DFT results

GGA-PBEsol predicts that As3 B1 In2 (space group Imm2) has a conventional cell volume of 270.0 Å³, a number of formula units Z of 2 and a volume per atom of 22.50 Å³. GGA-PBE predicts that SrCdSiS4 (space group Ama2) has a unit cell volume of 692.4 Å³ and a number of atoms in the cell of 28. r²SCAN+U gives MnSbO(BO3) (space group Pnma) a volume of the unit cell of 371.3 Å³, a number of atoms in the cell of 28 and a volume per atom of 13.26 Å³. r²SCAN gives Ag1 Cu3 (space group C2/m) a unit cell volume (Z = 4) of 207.8 Å³. GGA-PBEsol gives C1 Co2 (space group Pnnm) a volume of the conventional unit cell (6 atoms) of 52.71 Å³. SCAN+rVV10 predicts that Ge1 Te1 (space group Cmc21) has a unit cell volume of 243.1 Å³ and a number of atoms in the cell of 8. HSE06+D3 gives TiOBr (space group Pmmn) a volume of the unit cell (Z = 2) of 108.4 Å³. HSE predicts that As2 Hg1 (space group Pna21) has a unit cell volume of 329.5 Å³ and a number of formula units Z of 4. r²SCAN gives Ti4N5 (space group P-4m2) a volume of the conventional unit cell (36 atoms) of 392.8 Å³. MACE-MPA-0 (machine-learned potential) gives Ge1 Hf2 O6 (space group C2) a unit-cell volume of 313.3 Å³ and a number of formula units Z of 2. GGA-PBEsol predicts that low cristobalite (SiO2) (remark: doubtful) has a unit cell volume of 175.4 Å³ and a number of formula units Z of 4. r²SCAN gives P2 Ru1 V1 (space group P-3m1) a conventional cell volume of 55.56 Å³, a number of formula units Z of 1 and a volume per atom of 13.89 Å³. GGA-PBEsol predicts that ScGaAl2N4 (space group P-42m) has a unit cell volume of 92.87 Å³ and a number of atoms in the cell of 8. r²SCAN+rVV10 predicts that C5H9N2O4P (space group P21) has a volume of the unit cell (Z = 2) of 389.8 Å³ and a volume per atom of 9.280 Å³. HSE gives Cr2 Ge2 Np1 (space group I4/mmm) a volume of the unit cell of 185.9 Å³ and a number of atoms in the cell of 10. GGA-PBEsol predicts that Hf3GeO8 (space group P-4m2) has a unit cell volume of 128.8 Å³ and a number of atoms in the cell of 12. r²SCAN predicts that Al1 Mo1 Nd2 O6 (space group P21/c) has a unit cell volume (20 atoms) of 237.6 Å³. PBE+U gives La2 Li2 O10 V3 (space group I4/mmm) a cell volume V of 402.2 Å³ and a number of atoms in the cell of 34. LDA gives NiAs-type MgSe (space group P63/mmc) a unit cell volume (Z = 2) of 78.92 Å³. r²SCAN+U gives Cu3MgMn4O12 (space group Im-3) a cell volume V of 368.0 Å³ and a number of atoms in the cell of 40. r²SCAN predicts that Al1 Br6 Rb1 (space group P1) has a unit cell volume (8 atoms) of 315.0 Å³ and a volume per atom of 39.38 Å³. r²SCAN+rVV10 predicts that Mo1 V6 (space group R-3) has a unit cell volume (hexagonal axes, Z = 3) of 282.9 Å³. r²SCAN predicts that Ge2 Na3 Pa1 S6 (space group C2/m) has a conventional cell volume (24 atoms) of 528.5 Å³ and a volume per atom of 22.02 Å³. rev-vdW-DF2 predicts that W2VS3Se3 (space group Cm) has a unit-cell volume (18 atoms) of 341.9 Å³. r²SCAN+rVV10 predicts that Na1 Se3 Sn2 (space group Immm) has a unit cell volume (12 atoms) of 300.4 Å³ and a volume per atom of 25.03 Å³. r²SCAN+rVV10 gives F2 N3 Os1 (space group P-1) a unit cell volume of 179.9 Å³ and a number of atoms in the cell of 12. MACE-MPA-0 (machine-learned potential) predicts that Cu1 Li2 Nb1 O4 (space group P-6m2) has a volume of the conventional unit cell of 94.01 Å³, a number of formula units Z of 1 and a volume per atom of 11.75 Å³. HSE gives Cs2 S1 Sr2 Te2 (space group C2/m) a conventional cell volume of 663.5 Å³ and a number of formula units Z of 2. AM05 predicts that R8 Si (space group R-3) has a unit cell volume (hexagonal axes) of 423.7 Å³ and a number of atoms in the cell of 24. MACE-MPA-0 (machine-learned potential) gives Al5 Ir1 (space group C2/m) a conventional cell volume of 181.0 Å³, a number of atoms in the cell of 12 and a volume per atom of 15.08 Å³. AM05 gives Cd1 S2 Zn1 (space group P3m1) a conventional cell volume of 89.49 Å³ and a number of formula units Z of 1. r²SCAN gives Ba1 O5 Pd1 Tb2 (space group P4/mbm) a volume of the unit cell of 251.6 Å³, a number of atoms in the cell of 18 and a volume per atom of 13.98 Å³.